With r2SCAN+rVV10, we obtain for a (100)-oriented orthorhombic RuC4O4 surface (space group Ibam, #72) a surface formation energy of 0.10 J m⁻².
Calculations on Ta_Y in Y40O60 glass with HSE (remark: this method failed its lab check; a learned potential made the glass) yield a σ of ε(+2/+1) − E_VBM over sites of 0.19 eV.
Calculations on monoclinic Zn5Rh2Sr5 (space group C2/m, #12) with r²SCAN yield an unscreened Drude plasma energy of 3.02 eV, a lowest principal unscreened plasma frequency of 2.33 eV, an energy of the lowest plasmon mode of 9.96 eV, a plasmonic quality factor −ε1/ε2 at 633 nm of 0.38, a solar absorptance at zero transmittance of 40 % and a T_vis of a 10 nm film of 36 %.
Calculations on CB electrons in tetragonal In3AgP2Se2 (space group P-4m2, #115) with HSE06 + spin-orbit coupling yield a peak relaxation-time-normalized power factor at 300 K of 1.2 ×10¹⁰ W/(m K² s), a peak relaxation-time-normalized power factor at 600 K of 3.2 ×10¹⁰ W/(m K² s) and a peak relaxation-time-normalized power factor at 900 K of 5.8 ×10¹⁰ W/(m K² s).
Calculations on Ge_i in monoclinic Mg2Ge3O8 (space group C2/m, #12) (at the defect's most favorable μ limit) with r2SCAN with HSE06 band edges yield a defect formation energy of the +4 charge state for EF at the valence band edge of -7.37 eV, a defect formation energy of the +2 charge state for EF at the valence band edge of -1.70 eV, a defect formation energy of the +1 charge state for EF at the valence band edge of 2.64 eV, a defect formation energy of the -1 charge state for EF at the valence band edge of 11.36 eV and a defect formation energy of the -2 charge state for EF at the valence band edge of 15.93 eV.
With GGA-PBEsol, we obtain for tetragonal InAuPd2 (space group P4/mmm, #123) a heat of formation of -0.46 eV per atom.
Calculations on monoclinic TcC4H6S4 (space group C2/m, #12) with r2SCAN+rVV10 yield a DOS-weighted average of E − E_VBM over occupied S 3p states of -3.30 eV.
Calculations on BaTaNO2 (space group P4mm) with r²SCAN yield an atomic volume of 14.3 Å³/atom.
With r2SCAN+rVV10, we obtain for orthorhombic Bi2S2BrCl (space group Pmm2, #25) a hole mass along the a-axis of 0.57 m₀, an effective hole mass along the crystallographic c axis of 1.1 m₀ and a mh* along b of 1.9 m₀.
Calculations on Ta4NbS8 (space group P63/mmc) with r²SCAN yield a calculated band gap in the presence of spin-orbit coupling of 0.00 eV.
With Stillinger-Weber (force field), we obtain for trigonal Zn5Hg3S5Se3 (space group P3m1, #156) a softest optical mode frequency at q = 0 (negative if unstable) of 23.21 cm-1.
With HSE, we obtain for monoclinic W2HfO8 (space group C2/c, #15) a calculated band gap of 4.66 eV.
With r2SCAN+rVV10, we obtain for monoclinic Cd3Te2Se (space group Cc, #9) (300 K) a phonon frequency below which 50% of the heat is carried for a grain size of 100 nm of 28 cm-1 and a phonon frequency below which 90% of the heat is carried for a grain size of 100 nm of 83 cm-1.
Calculations on monoclinic ZrPbTl2S4 (space group C2/c, #15) with r2SCAN + spin-orbit coupling (remark: The undoped crystal's own electrons and holes change the coefficient by 10 μV/K or more up to 10¹⁸ per cm³ at 900 K, and the second set's often at heavier doping and lower temperature too. Those values hang on the gap, and on giving electrons and holes the same relaxation time. r2SCAN usually makes a gap too narrow. HSE06 gives these bands a gap of 1.19 eV) yield an undoped electrical conductivity over relaxation time at 600 K of 0.00034 ×10¹⁸ per Ω m s and an undoped electrical conductivity over relaxation time at 900 K of 0.012 ×10¹⁸ per Ω m s.
With r2SCAN + spin-orbit coupling, we obtain for MnSiTe3 (space group R-3) a MCA constant of -5.11 MJ/m³, a MAE of -4.5 meV per magnetic atom and a magnetic polarization J (spin only) of 0.33 T.
With r²SCAN, we obtain for Gd12Al17Si3O45N3 (space group P1) a theoretical density of 6.00 g cm⁻³, an energy above the convex hull of competing phases of 24 meV atom⁻¹ and a cohesive energy (E_coh) of 6.67 eV per atom.